InPt<sub>2</sub>Mg<sub>3</sub> in Cmmm, orthorhombic was studied in r2SCAN meta-GGA, where its L* (CIELAB colour) equals 82, its color coordinate a* equals 1, its CIELAB b* equals 3 and its chroma (C*<sub>ab</sub>) equals 3. Within r2SCAN meta-GGA, Ag<sub>2</sub>Sr<sub>3</sub>O<sub>5</sub> in Immm, orthorhombic is found to have a L* (CIELAB colour) of 50, a color coordinate a* of 12, a CIELAB b* of 11 and a chroma (C*<sub>ab</sub>) of 16.